First-principles data

## Ti3Ta2Mn3 (Immm)
DFT (r2SCAN) results
formation energy: -0.04 eV/atom

## orthorhombic CaAl4Te7 (Pmn21, orthorhombic)
r2SCAN+rVV10 results
shear modulus: 12.4 GPa
Young's modulus: 30.5 GPa
Poisson ratio: 0.23
density: 4.19 g/cm³
hydrostatic bulk modulus: 19.0 GPa
universal anisotropy index: 0.69